{"compound": "ordered Hg₀.₇₅Zn₀.₂₅Te", "space_group": "Pmm2, No. 25", "method": "PBEsol", "conventional cell volume (8 atoms) [Å³]": 261.4}
{"compound": "Cu₅Pt", "space_group": "Pmmm, No. 47", "method": "PET-OMat-S (machine-learned potential)", "conventional cell volume (6 atoms) [Å³]": 75.28}